{"formula": "Ca2Co2N3", "sg": "C2/m", "case": "at 20 GPa", "xc": "PBEsol+DMFT", "Sommerfeld coefficient [mJ/(mol K²)]": 15.141}
{"formula": "triclinic Ta₂TiBa₃O₉", "sg": "P-1", "xc": "r2SCAN+U", "hull distance [meV atom⁻¹]": 3, "total density of states (TDOS) at E_F [per eV per atom]": 0.04, "γ_band [mJ/(mol K²)]": 1.2, "ρ [g/cm³]": 7.74, "DFT+SOC formation energy [eV atom⁻¹]": -3.349}
{"formula": "monoclinic Sn₂NiCa₂", "sg": "C2/m", "xc": "r2SCAN", "hull distance [meV atom⁻¹]": 0.0, "cohesive energy [eV atom⁻¹]": 3.67, "total density of states (TDOS) at E_F [per eV per atom]": 0.48, "γ_band [mJ/(mol K²)]": 5.60, "ρ [g/cm³]": 5.08, "DFT+SOC formation energy [eV atom⁻¹]": -0.603}
{"formula": "orthorhombic Cu₅SrGe₂", "sg": "Immm", "xc": "r2SCAN", "hull distance [meV atom⁻¹]": 109, "cohesive energy [eV atom⁻¹]": 3.77, "total density of states (TDOS) at E_F [per eV per atom]": 0.36, "γ_band [mJ/(mol K²)]": 6.88, "ρ [g/cm³]": 7.08}
{"formula": "monoclinic SnRh₂As", "sg": "P2₁/c", "xc": "r2SCAN", "hull distance [meV atom⁻¹]": 0.0, "cohesive energy [eV atom⁻¹]": 4.83, "total density of states (TDOS) at E_F [per eV per atom]": 0.18, "γ_band [mJ/(mol K²)]": 1.72, "ρ [g/cm³]": 9.83, "DFT+SOC formation energy [eV atom⁻¹]": -0.575}
{"formula": "monoclinic GaSrBaGeN", "sg": "P2₁/m", "xc": "r2SCAN+rVV10", "phonon contribution to the entropy (T = 50 K) [J/(mol K)]": 23.0, "phonon contribution to the entropy (T = 100 K) [J/(mol K)]": 67.0, "phonon contribution to the entropy (T = 200 K) [J/(mol K)]": 133.0, "phonon contribution to the entropy (T = 298 K) [J/(mol K)]": 177.5, "phonon contribution to the entropy (T = 600 K) [J/(mol K)]": 261.0, "phonon contribution to the entropy (T = 1000 K) [J/(mol K)]": 324.0}
{"formula": "(001)-oriented orthorhombic Al₈Rh₂Fe surface", "sg": "Immm", "case": "slab thickness = 16.0 Å", "xc": "PBEsol+DMFT", "remark": "not the ground state", "Sommerfeld coefficient [mJ/(mol K²)]": 16.69}
{"formula": "hexagonal Y₅Si₃C", "sg": "P6₃/mcm", "xc": "r2SCAN", "hull distance [meV atom⁻¹]": 48, "cohesive energy [eV atom⁻¹]": 5.41, "total density of states (TDOS) at E_F [per eV per atom]": 0.70, "γ_band [mJ/(mol K²)]": 14.94, "ρ [g/cm³]": 4.49}